G0W0@r²SCAN, with the vacuum from r²SCAN run on Sc₂TiO₅ (110) in #36 finished: G0W0 electron affinity of the most stable surface = 2.21 eV, surface G₀W₀ ionization energy (IE) of the lowest-energy facet = 7.73 eV